At the MACE-MPA-0 (machine-learned potential) level, Mn2Fe4Al3Sn3 in Imm2 shows a volume of the unit cell of 404.4 Å³ and a number of atoms in the cell of 24.

At the rVV10 level, In2Ge3S3Te3 in R3m shows a volume of the unit cell (hexagonal axes) of 876.2 Å³, a number of atoms in the cell of 33 and a volume per atom of 26.55 Å³.

At the MS0 level, melilite-type Be2Pr2GeO7 (remark: not the ground state) shows a volume of the unit cell of 282.6 Å³ and a number of atoms in the cell of 24.

At the Stillinger-Weber (force field) level, Hg2STe in I-42d shows a volume of the unit cell of 464.9 Å³, a number of formula units Z of 4 and a volume per atom of 29.05 Å³.

At the PET-OMat-S (machine-learned potential) level, MgTiO3 in R3m shows a volume of the unit cell (hexagonal axes) of 181.5 Å³ and a number of formula units Z of 3.

At the r2SCAN+U level, Y7InCr8Te8O48 in P-1 shows a volume of the unit cell (72 atoms) of 876.2 Å³.

According to PET-OMat-S (machine-learned potential), SbAlP2 in R3m has a volume of the unit cell (hexagonal axes, Z = 3) of 318.3 Å³.

According to PBE, W2MoO9 in P-3m1 has a volume of the unit cell (12 atoms) of 168.3 Å³ and a volume per atom of 14.02 Å³.

According to PET-OMAD-S+D3(BJ) (machine-learned potential), K3OCl in P4/mbm has a volume of the unit cell (Z = 2) of 246.8 Å³.

According to HSE06, weissbergite (TlSbS2) in P-1 (remark: it relaxed far from the starting structure) has a volume of the unit cell (16 atoms) of 472.5 Å³ and a volume per atom of 29.53 Å³.

According to r²SCAN, InGaAlAs3 in Imm2 has a volume of the unit cell (Z = 2) of 295.1 Å³ and a volume per atom of 24.59 Å³.

At the r2SCAN+rVV10 level, C12H6F2N2O2 in P-1 shows a volume of the unit cell (Z = 2) of 482.9 Å³.

At the MACE-MPA-0 (machine-learned potential) level, ScAlTa2O8 in Cmmm shows a volume of the unit cell of 273.9 Å³ and a number of atoms in the cell of 24.

At the MS1 level, Ta2CB in P-6m2 shows a volume of the unit cell of 54.27 Å³ and a number of atoms in the cell of 4.

At the optB88-vdW level, alpha-titanium carbosilicide shows a volume of the unit cell of 145.1 Å³, a number of formula units Z of 2 and a volume per atom of 12.09 Å³.

At the PBEsol level, Fr2NbBr6 in Fm-3m shows a volume of the unit cell (Z = 4) of 1247 Å³ and a volume per atom of 34.64 Å³.

At the PET-MAD-S 1.6 (machine-learned potential) level, CsCl-type LiAu in Pm-3m shows a volume of the unit cell of 29.99 Å³ and a number of atoms in the cell of 2.

According to PET-OMat-S (machine-learned potential), Mg2HfSiO6 in R3 has a volume of the unit cell (hexagonal axes) of 307.9 Å³, a number of formula units Z of 3 and a volume per atom of 10.26 Å³.

At the r2SCAN0 level, osmium ditelluride in Pa-3 shows a volume of the unit cell (12 atoms) of 260.8 Å³.

According to r2SCAN+rVV10, TlPuI4 in C2/m has a volume of the unit cell (Z = 2) of 532.9 Å³.

At the PBEsol level, Ca4S3Se in Pm-3m shows a volume of the unit cell of 184.7 Å³, a number of formula units Z of 1 and a volume per atom of 23.09 Å³.

According to PBEsol, L12 Cu3Au in Pm-3m has a volume of the unit cell (4 atoms) of 51.20 Å³ and a volume per atom of 12.80 Å³.

According to SOGGA, NiAs-type IrSn in P6_3/mmc has a volume of the unit cell (Z = 2) of 76.06 Å³.

At the HSE06+D3(BJ) level, Mo2S3Se in Pm shows a volume of the unit cell of 102.8 Å³ and a number of atoms in the cell of 6.